## Ba1 O7 Pu2 Rb2 (space group #139)
r2SCAN shifted to the HSE06 gap results
static index of refraction (electronic only): 2.03
high-frequency dielectric constant: 4.10
589 nm refractive index: 2.10
optical anisotropy Δn in the long-wavelength limit: 0.067
refractive-index anisotropy at 589 nm: 0.074
lowest photon energy with direct absorption coefficient α_dir ≥ 1 μm⁻¹: 2.93 eV